HSE06 hybrid DFT run on Cs2KZrOH5 (space group I4mm) finished: unit cell volume = 418.6 Å³, number of atoms in the cell = 20
r2SCAN+rVV10 run on Rb3CuTe2 (space group R-3c) finished: unit cell volume (hexagonal axes) = 1597 Å³, number of atoms in the cell = 36, volume per atom = 44.36 Å³
DFT (PBEsol) run on aluminium monoxide (AlO) (space group Immm) finished: unit cell volume = 100.3 Å³, number of atoms in the cell = 8, volume per atom = 12.54 Å³
r2SCAN meta-GGA run on NiRh3Ge (space group Cmcm) finished: unit-cell volume = 262.8 Å³, number of atoms in the cell = 20
r2SCAN meta-GGA run on LaRhGe (space group P21/c) finished: unit-cell volume = 262.7 Å³, number of atoms in the cell = 12
PET-MAD-S 1.6 (machine-learned potential) run on WTiC (space group Cmmm) finished: cell volume = 152.3 Å³, number of formula units Z = 4, volume per atom = 12.69 Å³
r2SCAN meta-GGA run on lithium molybdate(IV) (Li2MoO3) (space group C2/m) finished: unit-cell volume = 209.8 Å³, number of atoms in the cell = 24, volume per atom = 8.740 Å³
r2SCAN meta-GGA run on In2GaAlSbAs2P (space group Cm) finished: volume of the unit cell = 422.4 Å³, number of formula units Z = 2, volume per atom = 26.40 Å³
r2SCAN meta-GGA run on B4PAs2Sb (space group Cm) finished: conventional cell volume = 226.4 Å³, number of atoms in the cell = 16
r2SCAN+U+rVV10 run on Li3Ni3TaO7 (space group R3) finished: cell volume (hexagonal axes) = 379.3 Å³, number of atoms in the cell = 42, volume per atom = 9.030 Å³
rev-vdW-DF2 run on Hf4TaSe5Te5 (space group P3m1) finished: cell volume V (15 atoms) = 401.2 Å³
DFT (PBEsol) run on ErWO4 (space group Cmmm) finished: cell volume V = 154.2 Å³, number of atoms in the cell = 12
optB86b-vdW run on ZrRuZn (space group P-62m) finished: cell volume V (9 atoms) = 148.9 Å³
DFT (PBEsol) run on Al3Mo13 (space group Amm2) finished: conventional cell volume (Z = 2) = 486.2 Å³
DFT (PBE) run on TaVC2 (space group P-6m2) finished: conventional cell volume = 40.47 Å³, number of atoms in the cell = 4
r2SCAN+rVV10 run on NaLi2VSe4 (space group I-42m) finished: volume of the conventional unit cell = 394.4 Å³, number of atoms in the cell = 16, volume per atom = 24.65 Å³